Computed values

[r2SCAN meta-GGA] Na2AgSb(100) surface (Cmcm): surface energy σ = 0.34 J/m^2
[r2SCAN meta-GGA] TaZn2Ga(112) surface (I4/mmm): surface energy σ = 1.44 J/m^2
[r2SCAN+rVV10] scandium sesquisulfide(013) surface (Fddd): surface energy σ = 0.70 J/m^2
[r2SCAN+rVV10] AgInSnSe4(100) surface (I-4): surface energy σ = 0.51 J/m^2
[r2SCAN meta-GGA] KBa2PbTi2Nb2O12(110) surface (P-4m2): surface energy σ = 1.01 J/m^2
[r2SCAN+rVV10] Cs2CdPb(311) surface (Cmcm) (remark: perhaps lowered by a distortion): surface energy σ = 0.38 J/m^2
[r2SCAN+rVV10] CuIn3Se5 (P1), (100) surface: surface energy σ = 0.60 J/m^2
[optPBE-vdW] W4Mo3(11-20) surface (R3m), 11.1 Å thick film (remark: doubtful: it includes the strain energy of another functional's geometry): surface energy σ = 3.16 J/m^2
[r2SCAN meta-GGA] B2 MnNi (Pm-3m), (211) surface: surface energy σ = 2.30 J/m^2
[r2SCAN+rVV10] InSnBr3(01-15) surface (R3c): surface energy σ = 0.16 J/m^2
[HSE06 hybrid DFT] TlAlPo2(101) surface (I4/mcm), 10.7 Å thick film: surface energy σ = 0.29 J/m^2
[r2SCAN meta-GGA] Na2PdSe2(100) surface (Cmc21), 7.4 Å thick film: surface energy σ = 0.92 J/m^2
[r2SCAN meta-GGA] CaRhF6(0001) surface (R-3): surface energy σ = 0.47 J/m^2
[r2SCAN meta-GGA] chalcopyrite copper aluminum telluride(112) surface (remark: may be polar): surface energy σ = 0.52 J/m^2
[DFT (PBEsol)] K4ZnSb2(10-10) surface (R-3m), 5.1 Å thick film: surface energy σ = 0.27 J/m^2
[r2SCAN meta-GGA] CaUSb2(10-14) surface (R-3m): surface energy σ = 0.55 J/m^2
[TM] SrIr2As2 (I4/mmm), (100) surface, 4.0 Å film (remark: doubtful: it includes the strain energy of another functional's geometry): surface energy σ = 1.20 J/m^2
[r2SCAN+rVV10] sulvanite-type copper vanadium telluride(100) surface (remark: may be polar): surface energy σ = 0.66 J/m^2
[r2SCAN meta-GGA] AlGeP (P3m1), (11-21) surface (remark: may be polar): surface energy σ = 1.16 J/m^2
[r2SCAN+U] iron oxyfluoride(100) surface (P42/m): surface energy σ = 0.47 J/m^2
[HSE06 hybrid DFT] Zr5Mo(110) surface (P4/mmm), 9.3 Å thick film (remark: doubtful: it includes the strain energy of another functional's geometry): surface energy σ = 1.52 J/m^2
[HISS] Ir2Rh(001) surface (Immm), 16.2 Å thick film (remark: doubtful: it includes the strain energy of another functional's geometry): surface energy σ = 3.77 J/m^2
[r2SCAN meta-GGA] Al3BO6(110) surface (P-1): surface energy σ = 0.66 J/m^2
[DFT-LDA] Au2ZnGa2(0001) surface (P-3m1), 15.8 Å thick film (remark: doubtful: it includes the strain energy of another functional's geometry): surface energy σ = 0.89 J/m^2